DFT results

Zn4SSeTe2 (space group Cm) was studied in N12, where its volume equals 24.4 Å³ per atom.
Within r2SCAN, U3Co7B2 (space group P63/mmc) is found to have an elastic constant (C11) of 344 GPa, an elastic constant (C12) of 107 GPa, an elastic constant (C13) of 123 GPa, an elastic constant (C33) of 332 GPa and an elastic constant (C44) of 75.6 GPa.
Within r2SCAN, Mg5RhAu4 (space group P4/mmm) is found to have a states at Fermi level with spin-orbit coupling of 0.28 per eV per atom.
Zn2CrN3 (space group Cmc2_1) was studied in r2SCAN, where its states at the Fermi level per eV per atom of its element (Zn 3d) equals 0.012, its states at the Fermi level per eV per atom of its element (Cr 3d) equals 0.52 and its states at the Fermi level per eV per atom of its element (N 2p) equals 0.12.